compound & symmetry & method & result \\
\hline
Ba5Bi2O2 & C2/m, #12 & HSE06 & unit-cell volume (18 atoms) 630.8 Å³ \\
CaZrNb2B8 & Immm, #71 & r2SCAN+SOC & unit-cell volume 239.8 Å³; number of formula units Z 2 \\
CsH3Cu2S2O10 & C2/m & SevenNet-0 (machine-learned potential) & unit cell volume (Z = 2) 490.2 Å³; volume per atom 13.62 Å³ \\
bcc Li & - & HSE03 & volume of the conventional unit cell (2 atoms) 41.13 Å³ \\
KC2O3F3 & P1, #1 & r2SCAN & unit cell volume (Z = 1) 130.8 Å³ \\
Y5Ru2Zn & I4/mcm, #140 & r2SCAN & volume of the unit cell 780.2 Å³; number of atoms in the cell 32 \\
BeZnTe2 & Cm, #8 & r2SCAN & unit-cell volume 204.8 Å³; number of atoms in the cell 8; volume per atom 25.60 Å³ \\
SrNi3Ir2Sb3 & Cmcm, #63 & r2SCAN & cell volume 681.8 Å³; number of formula units Z 4; volume per atom 18.94 Å³ \\
alpha-Al2O3 & R-3c & SevenNet-l3i5 (machine-learned potential) & volume of the conventional unit cell (hexagonal axes) 262.5 Å³; number of atoms in the cell 30 \\
inverse perovskite Sc3InN & - & PBE & volume of the unit cell (5 atoms) 89.54 Å³ \\
Y2VReN6 & R3, #146 & r2SCAN & unit cell volume (hexagonal axes) 351.3 Å³; number of atoms in the cell 30 \\
AlSCl & P3m1 & r2SCAN+D3(BJ) & unit-cell volume 69.12 Å³; number of formula units Z 1 \\